Simulation summary

Li3TaS4 (P-43m) | r2SCAN+rVV10 | minimum tantalum–sulfur bond distance d_min 2.27 Å | minimum lithium–sulfur bond distance d_min 2.51 Å
Sc4TaN5 (Immm) | DFT (r2SCAN) | minimum tantalum–nitrogen bond distance d_min 2.19 Å | minimum scandium–nitrogen bond distance d_min 2.22 Å
MgSe2O6F2 (P-3) | r2SCAN+rVV10 | minimum selenium–oxygen bond distance d_min 1.61 Å | minimum selenium–fluorine bond distance d_min 1.71 Å | minimum magnesium–oxygen bond distance d_min 2.06 Å
Zr₃TaCo₈ (R3m) | DFT (r2SCAN) | Co–Co nearest-neighbor distance 2.42 Å | minimum tantalum–cobalt bond distance d_min 2.79 Å | minimum zirconium–cobalt bond distance d_min 2.80 Å
CaPtIrO₆ (P3̄1c) | DFT (r2SCAN) | minimum iridium–oxygen bond distance d_min 1.94 Å | minimum platinum–oxygen bond distance d_min 2.00 Å | minimum calcium–oxygen bond distance d_min 2.37 Å
α-Zr₂N₂S | DFT (r2SCAN) | minimum zirconium–nitrogen bond distance d_min 2.14 Å | minimum zirconium–sulfur bond distance d_min 2.83 Å
TiMn₄Pt₁₅ (P4/mmm) | DFT (r2SCAN) | minimum manganese–platinum bond distance d_min 2.75 Å | Pt–Pt nearest-neighbor distance 2.75 Å | minimum titanium–platinum bond distance d_min 2.75 Å
LaMgRh₂Ga₂ (P3̄m1) | DFT (r2SCAN) | minimum rhodium–gallium bond distance d_min 2.53 Å | minimum magnesium–rhodium bond distance d_min 2.73 Å | minimum lanthanum–gallium bond distance d_min 3.24 Å
YGaNpO6 (P-31c) | DFT (r2SCAN) | minimum gallium–oxygen bond distance d_min 2.00 Å | minimum neptunium–oxygen bond distance d_min 2.07 Å | minimum yttrium–oxygen bond distance d_min 2.29 Å
Pt3Ga (I4/mcm) | DFT (r2SCAN) | minimum platinum–gallium bond distance d_min 2.55 Å
YAuGa (C2/m) | DFT (r2SCAN) | Ga–Ga nearest-neighbor distance 2.55 Å | minimum gold–gallium bond distance d_min 2.58 Å | minimum yttrium–gold bond distance d_min 3.05 Å
La3CoSn7 (Amm2) | DFT (r2SCAN) | minimum cobalt–tin bond distance d_min 2.49 Å | Sn–Sn nearest-neighbor distance 2.95 Å | minimum lanthanum–tin bond distance d_min 3.24 Å
CaLaAu₂Zn₂ (P3̄m1) | DFT (r2SCAN) | minimum gold–zinc bond distance d_min 2.63 Å | minimum calcium–zinc bond distance d_min 3.18 Å | minimum lanthanum–gold bond distance d_min 3.27 Å
Pd₂CuAu (Fm3̄m) | DFT (r2SCAN) | minimum palladium–gold bond distance d_min 2.69 Å | minimum palladium–copper bond distance d_min 2.69 Å
Au₂Zn₃Ga (Pmc2₁) | DFT (r2SCAN) | minimum gold–zinc bond distance d_min 2.58 Å | minimum gold–gallium bond distance d_min 2.68 Å
Rh₄Ir₅ (I4/mmm) | DFT (r2SCAN) | minimum rhodium–iridium bond distance d_min 2.68 Å